With r2SCAN+rVV10, we obtain for In4I3Cl2 (space group No. 12) a minimum indium–chlorine bond distance d_min of 2.74 Å and a minimum indium–iodine bond distance d_min of 3.20 Å.
With r2SCAN+rVV10, we obtain for SrInBi4 (space group No. 63) a Sr 4d contribution to N(EF) in states per eV per Sr atom of 0.43, an In 5s contribution to N(EF) in states per eV per In atom of 0.11, an In 5p contribution to N(EF) in states per eV per In atom of 0.42, a Bi 6s contribution to N(EF) in states per eV per Bi atom of 0.054 and a Bi 6p contribution to N(EF) in states per eV per Bi atom of 0.59.
With DFT (LDA), we obtain for Sc2S3 (space group No. 70) (at p = 0.5 GPa) a calculated Eg of 0.85 eV. Experiment gives Sc2S3 (Fddd) at ambient pressure a band gap of 2.8 eV.
Calculations on AgAl3As2Se2 (space group No. 115) with DFT-r2SCAN (remark: without LO-TO splitting) yield a highest phonon wavenumber at q = 0 (without LO–TO splitting) of 404 cm-1.
Calculations on SrSe4 (space group No. 15) with DFT-r2SCAN yield a lowest zone-center optical phonon frequency (negative if imaginary) of 22.57 cm-1.
Calculations on Ba2InBiSb (space group No. 11) with r2SCAN+rVV10 yield an ε″ (interband, 0.5 eV) of 8.2, an ε″ (interband, 0.75 eV) of 6.8, an ε″ (interband, 1 eV) of 3.6, an ε″ (interband, 1.25 eV) of 4.4, an ε″ (interband, 1.5 eV) of 6.1 and an ε″ (interband, 2 eV) of 10.
Calculations on YPd2Ga3 (space group No. 191) with DFT-r2SCAN yield a reflectance at 450 nm of 40 %, a reflectance at 550 nm of 52 %, a reflectance at 633 nm of 56 % and a reflectance at 650 nm of 56 %.
With r2SCAN with dielectric-dependent hybrid r2SCAN band edges, we obtain for an alumina/indium antimonide (001) stack (remark: a learned potential made the glass; this method failed its lab check) a valence band discontinuity ΔEv (positive if higher in the semiconductor) of 3.75 eV and a barrier from the valence band of the semiconductor to the conduction band of the insulator of 3.61 eV.
Calculations on ScPdCuGe2 (space group No. 119) ((001) plane strained biaxially by -1.2%) with DFT-r2SCAN yield an average volume per atom of 16.2 Å3/atom.
With DFT-r2SCAN, we obtain for RhBiS (space group No. 198) a G_VRH of 67.18 GPa, a modulus of elasticity (Hill average) of 169.7 GPa, an elastic constant C11 of 231.8 GPa, an elastic constant C12 of 62.78 GPa and an elastic constant C44 of 57.59 GPa.
Calculations on Ni2TiAl (space group No. 225) with DFT-r2SCAN yield a slope of ω(P) for the highest-energy phonon of 3.1 cm-1/GPa, a Grüneisen parameter of the highest-frequency mode of 1.69, a minimum phonon Gruneisen parameter with a low-frequency cutoff of 50 cm-1 of 1.69 and a volumetric elastic modulus of 181 GPa.
Calculations on Rb2PtAs2 (space group Cmcm) with r2SCAN+rVV10 shifted to the HSE06 gap yield a calculated excess of the optical onset over the energy gap of 0.72 eV, a direct absorption edge (α = 10 μm⁻¹) of 2.01 eV, an α_dir(589 nm) of 13 per μm and an ideal solar conversion efficiency of a 0.5 micron thick PV cell without phonon-assisted absorption of 17.2 %.